First-principles data

S2 Se2 Sn1 Ti1 [P3m1, #156]
functional: LDA
unit cell volume (6 atoms): 130.0 Å³

Bi2 O5 Sr2 [Pnma, #62]
functional: HSE06
unit cell volume: 690.5 Å³
number of atoms in the cell: 36

La2 Li1 N4 Sb1 [I4̄, #82]
functional: r²SCAN+rVV10
unit cell volume (16 atoms): 246.9 Å³

Cl6 Cs1 Ga1 Pb1 [P312, #149]
functional: PBEsol+D3(BJ)
unit cell volume (Z = 1): 291.3 Å³
volume per atom: 32.37 Å³

LiRh2Sb [F-43m]
functional: r²SCAN
unit cell volume (16 atoms): 240.3 Å³

Ag1 Li1 Nb1 O6 Ta1 [R3, #146]
functional: WC
unit cell volume (hexagonal axes): 344.5 Å³
number of formula units Z: 3
volume per atom: 11.48 Å³

Ca1 Ga4 Pd2 Si2 Sr1 [C2, #5]
functional: r²SCAN
unit cell volume (20 atoms): 375.6 Å³

Rh2O3(II)-type Al₂O₃
functional: PBEsol
unit cell volume: 167.5 Å³
number of atoms in the cell: 20
volume per atom: 8.373 Å³